{"compound": "perovskite GdNiO3(100) slab", "space_group": "Pnma, orthorhombic", "system": "10.9 Å thick layer", "method": "PBEsol+DMFT", "electronic heat capacity coefficient γ [mJ/(mol K²)]": 25.275}
{"compound": "MnSnO4", "space_group": "I-4m2", "method": "r²SCAN+U", "vibrational entropy (100 K) [J/(mol K)]": 22.8, "vibrational entropy (200 K) [J/(mol K)]": 66.6, "vibrational entropy (298 K) [J/(mol K)]": 106.2, "vibrational entropy (600 K) [J/(mol K)]": 194.4, "vibrational entropy (1000 K) [J/(mol K)]": 266.4}